DFT results

* strontium bismuth titanium oxide (Sr2Bi4Ti5O18) in #41: r²SCAN, static, by perturbation theory powder-averaged static d 7.73 pm/V, largest static d for like polarisations 15.36 pm/V
* KNaS2Te in #36: r²SCAN, static, by perturbation theory powder-averaged static d 314.35 pm/V, largest static d for like polarisations 534.53 pm/V